First-principles data

formula & space group & system & theory & remark & result \\
\hline
orthorhombic La₂CuAsS₅ & Ima2 & in the unit cell of La₂CuSbS₅ & PET-OMat-S (machine-learned potential) & - & lowest zone-center optical phonon frequency (negative if imaginary) -37.80 cm⁻¹ \\
tetragonal AgCu₈ & I4/mmm & (001) biaxial strain, ε∥ = +2.4%, ε⊥ = 0 & DFT (PBEsol) & - & lowest zone-center optical phonon frequency (negative if imaginary) 58.81 cm⁻¹ \\
triclinic In₄AlGaP₄Sb₂ & P1 & - & DFT (r2SCAN) & - & lowest zone-center optical phonon frequency (negative if imaginary) 48.54 cm⁻¹ \\
CN & Pnnm & +1% uniaxial strain along [010] & DFT (PBEsol) & - & lowest zone-center optical phonon frequency (negative if imaginary) 294.0 cm⁻¹ \\
tetragonal TiAuSi₂ & P4/mmm & - & hybrid DFT (HSE06) & - & lowest zone-center optical phonon frequency (negative if imaginary) 68.13 cm⁻¹ \\
trigonal SrInGa & P3m1 & - & hybrid DFT (HSE06) & doubtful: it relaxed to a cell whose proportions differ from the given one's by over 8% & lowest zone-center optical phonon frequency (negative if imaginary) 47.41 cm⁻¹ \\
monoclinic AuGeTe₄ & C2/m & (010) biaxial strain, ε∥ = +2.4%, ε⊥ = 0 & DFT (PBEsol) & - & lowest zone-center optical phonon frequency (negative if imaginary) -41.58 cm⁻¹ \\
cubic Cu₆TiWSe₈ & F4̄3m & - & PET-OMAD-S (machine-learned potential) & - & lowest zone-center optical phonon frequency (negative if imaginary) 31.49 cm⁻¹ \\
rock-salt gallium nitride & - & (110)-plane biaxial strain: +4.5% & DFT (r2SCAN) & - & lowest zone-center optical phonon frequency (negative if imaginary) -157.9 cm⁻¹ \\
tetragonal BaCu₂O₂ & I4₁/amd & - & DFT (r2SCAN) & - & lowest zone-center optical phonon frequency (negative if imaginary) 49.96 cm⁻¹ \\
rhombohedral Lu₂SnN & R3̄m & - & DFT (PBEsol) & - & lowest zone-center optical phonon frequency (negative if imaginary) 80.90 cm⁻¹; ρab (phonon-limited, 300 K) 12.74 micro-ohm cm; c-axis electron-phonon resistivity at room temperature 48.11 micro-ohm cm; e-ph coupling constant 0.229; electron mean free path λ (300 K) 12.54 nm \\
Cu3InSnSe2 & R-3m & - & DFT (PBEsol) & - & lowest zone-center optical phonon frequency (negative if imaginary) 40.72 cm⁻¹; ρab (phonon-limited, 300 K) 56.74 micro-ohm cm; c-axis electron-phonon resistivity at room temperature 56.42 micro-ohm cm; e-ph coupling constant 1.147; electron mean free path λ (300 K) 2.552 nm \\
monoclinic C₆H₆INO & P2₁ & - & HSE06+D3(BJ) & - & lowest zone-center optical phonon frequency (negative if imaginary) 26.15 cm⁻¹ \\
tetragonal Rb₂NaTcO₄ & I4̄ & - & DFT (r2SCAN) & - & lowest zone-center optical phonon frequency (negative if imaginary) 65.47 cm⁻¹ \\
rhombohedral Hg₆ZnS₂Se₅ & R3m & +3.38% shear, axes [0001] and [11̄00] & DFT (PBEsol) & - & lowest zone-center optical phonon frequency (negative if imaginary) 13.97 cm⁻¹ \\
tetragonal Ag₃CuCl₄ & I4̄2m & - & MACE-MPA-0 (machine-learned potential) & - & lowest zone-center optical phonon frequency (negative if imaginary) 32.28 cm⁻¹ \\